Computed values

Y-Pd-In compound Y$_5$Pd$_4$In (P4/mmm)
functional: r2SCAN
4d-projected local density of states at the Fermi level per eV per yttrium atom: 0.64
4d-projected local density of states at the Fermi level per eV per palladium atom: 0.17
5s-projected local density of states at the Fermi level per eV per indium atom: 0.023
5p-projected local density of states at the Fermi level per eV per indium atom: 0.29

Sr$_2$Co$_2$As$_2$N (C2/m)
functional: r2SCAN
4d-projected local density of states at the Fermi level per eV per strontium atom: 0.16
3d-projected local density of states at the Fermi level per eV per cobalt atom: 0.75
4s-projected local density of states at the Fermi level per eV per arsenic atom: 0.014
4p-projected local density of states at the Fermi level per eV per arsenic atom: 0.29
2p-projected local density of states at the Fermi level per eV per nitrogen atom: 0.19

tungsten aluminum boride W$_2$AlB$_2$ (P4/mbm)
functional: r2SCAN
5d-projected local density of states at the Fermi level per eV per tungsten atom: 0.72
3p-projected local density of states at the Fermi level per eV per aluminum atom: 0.081
2p-projected local density of states at the Fermi level per eV per boron atom: 0.061

Sr-Pt compound Sr$_2$Pt$_3$ (Immm)
functional: r2SCAN
4d-projected local density of states at the Fermi level per eV per strontium atom: 0.17
5d-projected local density of states at the Fermi level per eV per platinum atom: 0.28